First-principles data

Q: What does r²SCAN give for Ru5ZnAl6 (Immm)?
A: The bulk modulus is 197 GPa.

Q: What does r2SCAN+rVV10 give for Tl2ScPuS4 (P2/m)?
A: The Pu 5f-band center vs. VBM (occupied states) is -0.64 eV, the n(S 3p) per atom summed over filled states is 4.6 and the S 3p-band center vs. VBM (occupied states) is -3.09 eV.

Q: What does r2SCANh give for YSc2N3 (P-3m1)?
A: The enthalpy of formation is -2.07 eV/atom.

Q: What does r2SCAN+SOC give for LaYPdZn (Amm2)?
A: The enthalpy of formation is -0.58 eV/atom.

Q: What does r²SCAN give for ordered Hf0.5Ti0.5N (P4/mmm) (at a temperature of 600 K)?
A: The size of cubic forces relative to harmonic forces in per cent for classical thermal motion is 18, the percentage share of four-phonon interactions in the scattering of heat-conducting phonons is 24 and the coherence contribution to lattice thermal conductivity in percent is 1.

Task: estimate the r²SCAN result for LaMg9Rh3 (C2/m).
Answer: Bader volume averaged over La sites 26.2 Å^3, Bader volume averaged over Mg sites 9.6 Å^3 and Bader volume averaged over Rh sites 48.4 Å^3

Task: estimate the HSE result for Am2VO4 (I4/mmm).
Answer: largest unsigned sphere-projected magnetic moment among americium sites 5.67 μ_B and largest unsigned sphere-projected magnetic moment among vanadium sites 1.45 μ_B

Task: estimate the r²SCAN result for the (103) facet of ErCo2Si2 (I4/mmm) (Co-terminated, with Si beneath).
Answer: azimuthally averaged tensile surface stress -0.1 N/m

Task: estimate the r2SCAN+rVV10 result for La6P3Se2S (C2/m) (remark: metallic, and in good metals electrons carry most of the heat).
Answer: bulk/shear modulus ratio 1.76, longitudinal sound velocity 4.95 km/s, sound velocity v_T (shear mode) 2.81 km/s, mean acoustic wave velocity 3.13 km/s, Debye temperature 309 K and minimum lattice thermal conductivity 0.65 W m⁻¹ K⁻¹

Task: estimate the PET-OMat-S (machine-learned potential) result for KYTe2 (R3m).
Answer: enthalpy of formation -1.41 eV/atom

Q: What does r²SCAN give for Sc6BiP4 (Cmcm)?
A: The n(Sc 3d) per atom summed over filled states is 1.8, the mean energy of the filled scandium 3d states measured from the Fermi level is -2.49 eV, the n(Bi 6s) per atom summed over filled states is 1.7, the mean energy of the filled bismuth 6s states measured from the Fermi level is -11.26 eV, the n(Bi 6p) per atom summed over filled states is 4.0 and the mean energy of the filled bismuth 6p states measured from the Fermi level is -2.78 eV.

Task: estimate the r2SCAN with HSE06 band edges result for Al at an interstitial site in WO3 (P21/c) (remark: further charges may be stable).
Answer: charge-state transition level (3+/2+) referenced to the VBM 2.95 eV, charge-state transition level (3+/2+) under the CBM 0.14 eV, charge-state transition level (2+/+) referenced to the VBM 3.02 eV, charge-state transition level (2+/+) under the CBM 0.06 eV and charge-state transition level (+/0) under the CBM 0.02 eV

Q: What does r²SCAN give for NaAl(SeO4)2 (C2/m)?
A: The calculated smallest valence-to-conduction band separation at the same k-point is 4.28 eV.

Q: What does HSE give for KCuHgS2 (P2/c)?
A: The calculated smallest valence-to-conduction band separation at the same k-point is 2.95 eV, the calculated band gap in the presence of spin-orbit coupling is 2.47 eV and the calculated smallest direct gap including spin–orbit coupling (SOC) is 2.94 eV.

Q: What does r2SCAN+rVV10 give for BaMg2MnSe4 (Cmcm)?
A: The E_hull is 83 meV per atom, the E_coh per atom is 4.01 eV/atom and the density is 4.74 g/cc.

Q: What does MACE-MPA-0 (machine-learned potential) give for BeTe (F-43m) (-1.5% uniaxial strain along [001])?
A: The cell volume per atom is 23.1 Å³ per atom.

Task: estimate the r²SCAN result for Yb2RhOsO6 (C2/m).
Answer: Bader volume averaged over Yb sites 13.2 Å^3, Bader volume averaged over Rh sites 12.2 Å^3, Bader volume averaged over Os sites 11.6 Å^3 and Bader volume averaged over O sites 11.1 Å^3

Task: estimate the PBEsol + SOC result for CrB-type ThPt.
Answer: unscreened plasma frequency 4.6 eV, v_F,rms 0.55 ×10⁶ m/s, density of states at the Fermi level for both spins 0.66 per eV per atom, electron-phonon interaction constant λ_el-ph 0.35, electron-phonon coupling parameter for transport 0.34 and λ_tr-weighted median phonon energy 8.8 meV

Q: What does r2SCAN+rVV10 give for C12H18Cl2N2O2 (P-1)?
A: The average Bader charge of C is 0.21 e, the average Bader charge of H is 0.23 e, the average Bader charge of O is -1.25 e, the average Bader charge of N is -1.34 e and the average Bader charge of Cl is -0.78 e.

Q: What does r²SCAN give for LaPd2SbAs (P4/nmm)?
A: The La 5d partial density of states at the Fermi level per eV per La atom is 0.32, the La 4f partial density of states at the Fermi level per eV per La atom is 0.095, the Pd 4d partial density of states at the Fermi level per eV per Pd atom is 0.22, the Sb 5s partial density of states at the Fermi level per eV per Sb atom is 0.024, the Sb 5p partial density of states at the Fermi level per eV per Sb atom is 0.38 and the As 4s partial density of states at the Fermi level per eV per As atom is 0.026.

Task: estimate the rVV10 result for euclase (BeAlSiO4(OH)).
Answer: shear modulus (isotropic average) 90.8 GPa, isotropic modulus of elasticity E 225 GPa, isotropic Poisson ratio ν 0.241, elastic stiffness coefficient c11 268 GPa, elastic stiffness coefficient c12 81.3 GPa and elastic stiffness coefficient c13 97.4 GPa

Q: What does r²SCAN give for Ga4SnS7 (Pmn21)?
A: The bulk/shear modulus ratio is 1.34, the longitudinal sound velocity is 3.83 km/s, the sound velocity v_T (shear mode) is 2.34 km/s, the mean acoustic wave velocity is 2.59 km/s, the Debye temperature is 268 K and the minimum lattice thermal conductivity is 0.57 W m⁻¹ K⁻¹.

Q: What does HSE06 + SOC give for orthorhombic SiAs2 (Pbam)?
A: The undoped Seebeck coefficient at 900 K is -223 uV/K.

Task: estimate the r²SCAN result for Ca2MgAg3Sn4 (P-4m2).
Answer: density of states at the Fermi level with spin-orbit coupling 0.32 per eV per atom

Q: What does r2SCAN+D3(BJ) give for a two-dimensional structure of RhTeBr (P3m1) (thickness of 3 layers)?
A: The cleavage energy E_cl is 0.40 J/m2.

Task: estimate the r2SCAN+rVV10 result for CaInBi2 (P4/mmm).
Answer: D(E_F) 0.40 per eV per atom

Task: estimate the r2SCAN+rVV10 result for UBi2 (P4/nmm).
Answer: ρ × λ (worst axis) 91.2 ×10⁻¹⁶ Ω m²

Task: estimate the r²SCAN result for Sr4CuGa3 (Pmm2).
Answer: cell volume per atom 30.5 Å³ per atom

Task: estimate the RPA+ on r2SCAN's orbitals result for C migration by the interstitial mechanism in Y3Al5O12 (garnet, charge +4) (remark: this method missed its lab check).
Answer: ΔE_m for three-dimensional migration 2.19 eV

Q: What does r²SCAN give for Cd2Os(CN)6 (P-31m)?
A: The Bader volume averaged over Cd sites is 15.2 Å^3, the Bader volume averaged over Os sites is 14.2 Å^3, the Bader volume averaged over C sites is 11.1 Å^3 and the Bader volume averaged over N sites is 19.0 Å^3.

Q: What does r2SCAN+rVV10 give for Ag2HgSiSe3S (Cm)?
A: The Si–S nearest-neighbor distance is 2.10 Å, the Si–Se nearest-neighbor distance is 2.30 Å, the Ag–S nearest-neighbor distance is 2.48 Å and the Hg–Se nearest-neighbor distance is 2.63 Å.

Q: What does r²SCAN give for CaNb2O6 (Pbcn)?
A: The E_hull is 0.0 meV per atom, the E_coh per atom is 6.68 eV/atom and the density is 4.72 g/cc.
As measured, it has a density of 4.72 g/cm³.